Computed values

Q: What does r2SCAN+rVV10 give for the Ti(0001)/BaCu2O2(100) interface?
A: The minimum distance across the interface d_min is 1.91 Å and the interface dipole potential is 2.58 eV.

Task: estimate the r2SCAN+rVV10 result for the TbHg(110)/LiTa3O8(110) interface.
Answer: minimum distance across the interface d_min 2.19 Å and interface dipole potential -1.89 eV

Task: estimate the r2SCAN+rVV10 result for the Cr(100)/TaO2(100) interface.
Answer: minimum distance across the interface d_min 1.87 Å and V_CPD -0.47 eV

Task: estimate the r2SCAN+rVV10 result for the Cs(110)/SnNb2O6(100) interface.
Answer: minimum distance across the interface d_min 2.76 Å and interface dipole potential -1.27 eV